First-principles data

[r2SCAN+rVV10] rhombohedral UNF3 (space group R-3c): shear modulus = 77 GPa, E = 183 GPa
[SevenNet-0 (machine-learned potential)] tetragonal CoAuSr2Si2 (space group P-4m2) (remark: not the ground state; doubtful: it relaxed to a cell whose proportions differ from the given one's by over 8%): lowest optical-branch frequency at the BZ center (negative for an imaginary mode) = -52.64 cm-1
[r2SCAN meta-GGA] AgAu3Zn2 (space group Cmmm): bare plasma frequency ωpl = 8.21 eV, root-mean-square Fermi velocity = 13.1 ×10⁵ m/s, figure of merit ρ0λ = 9.82 ×10⁻¹⁶ Ω m², smallest principal plasma frequency = 7.75 eV, largest intraband plasma frequency = 8.55 eV, ρλ product along the best axis = 8.85 ×10⁻¹⁶ Ω m²
[r2SCAN meta-GGA] orthorhombic Nb3La2Si4 (space group Pnma): bulk modulus B = 118 GPa
[GGA-PBEsol] ScZrZn2 (space group Fm-3m): lowest optical-branch frequency at the BZ center (negative for an imaginary mode) = 138.8 cm-1, total EPC strength λ = 0.431, electronic mean free path ℓ at 300 K = 2.963 nm
[r2SCAN with HSE06 band edges] crystalline Ir3Pt on a-ZrO2 (remark: a learned potential made the glass; doubtful): hole Schottky barrier = 2.928 eV
[r2SCAN meta-GGA] monoclinic PbSnCa2AsP (space group Pm), 2/2 superlattice: atomic volume = 27.3 Å³ per atom
[r2SCAN meta-GGA] NaPdNp2S4 (space group Cmcm), 237Np Mössbauer spectrum: isomeric shift of Np referred to NpAl2 = 14 mm/s
[r2SCAN+rVV10 with HSE06 band edges] Zn(0001) in contact with ZrO2(111) (baddeleyite structure): electron Schottky barrier = 1.21 eV
[r2SCAN meta-GGA] La4IrSn8 (space group Pmm2): ρλ figure of merit along the worst transport axis = 98.6 ×10⁻¹⁶ Ω m²
[r2SCAN meta-GGA] BaCu2Sn2 (space group C2/m), 119Sn Mössbauer spectrum: Sn IS vs. CaSnO3 or SnO2 = 2.03 mm/s, ΔEQ(Sn) = 1.96 mm/s, EFG Vzz (Sn) = -21.9 ×10²¹ V/m², asymmetry parameter η of the Sn EFG tensor = 0.71
[r2SCAN meta-GGA] Zn2GeN2 (space group P1), no spin: calculated density = 6.24 g cm⁻³, cohesive energy per atom = 3.50 eV/atom, total DOS at the Fermi energy = 0.07 per eV per atom
[r2SCAN+U] RbMnCl3·2H2O (space group P-1): electron effective mass = 0.49 m₀
[r2SCAN+rVV10] monoclinic Ge3WO6 (space group C2/c): atomic volume = 15.2 Å³ per atom
[r2SCAN meta-GGA] fluorite CaF2: splitting of the top two valence bands = 0.17 eV
[r2SCAN+rVV10] TiGeO4 (space group Cmmm), (100) surface: surface IP = 7.84 eV